DFT results

We ran r2SCAN meta-GGA on Pt<sub>3</sub>In<sub>2</sub> with 4 of 12 Pt atoms replaced by Au and 2 of 8 In atoms by Zn and found that its (V<sub>compound</sub> − V<sub>elements</sub>)/V<sub>elements</sub> is -0.0632 %, its formation energy is -0.449 eV/atom and its energy above competing phases is 0.033 eV/atom.
When LiLa<sub>2</sub>Ge<sub>4</sub>Si<sub>2</sub> (Cmmm) is calculated with r2SCAN meta-GGA, the hull distance is 185 meV per atom, the cohesive energy is 4.23 eV/atom, the D(E<sub>F</sub>) is 0.27 per eV per atom, the Sommerfeld parameter γ from the bare DOS at E<sub>F</sub> is 5.76 mJ/(mol K²) and the density is 5.44 g/cm3.
When TlFeTc<sub>2</sub>O<sub>8</sub> (P-1) is calculated with r2SCAN+U, the hull distance is 88 meV per atom, the D(E<sub>F</sub>) is 0.28 per eV per atom, the Sommerfeld parameter γ from the bare DOS at E<sub>F</sub> is 8.0 mJ/(mol K²), the density is 4.71 g/cm3 and the formation enthalpy with spin-orbit coupling is -1.524 eV/atom.
When MoPd2Ag (P4/mmm) is calculated with r2SCAN meta-GGA, the hull distance is 25 meV per atom, the cohesive energy is 4.22 eV/atom, the D(E<sub>F</sub>) is 0.55 per eV per atom, the Sommerfeld parameter γ from the bare DOS at E<sub>F</sub> is 5.20 mJ/(mol K²) and the density is 11.18 g/cm3.
We ran r2SCAN meta-GGA on PdCu<sub>2</sub>Zn<sub>5</sub> (I4/mmm) and found that its hull distance is 15 meV per atom, its cohesive energy is 2.64 eV/atom, its D(E<sub>F</sub>) is 0.26 per eV per atom, its Sommerfeld parameter γ from the bare DOS at E<sub>F</sub> is 4.96 mJ/(mol K²) and its density is 8.84 g/cm3.
We ran r2SCAN meta-GGA on FeNiGaAl (Pmmm) and found that its hull distance is 61 meV per atom, its cohesive energy is 4.28 eV/atom, its D(E<sub>F</sub>) is 0.31 per eV per atom, its Sommerfeld parameter γ from the bare DOS at E<sub>F</sub> is 2.96 mJ/(mol K²) and its density is 7.27 g/cm3.
When Nb<sub>2</sub>TaC<sub>3</sub> (Immm) is calculated with PBEsol+DMFT, the Sommerfeld coefficient γ is 4.752 mJ/(mol K²).
We ran PBEsol+DMFT on YNi<sub>2</sub>B<sub>2</sub> (Fddd) and found that its Sommerfeld coefficient γ is 6.380 mJ/(mol K²).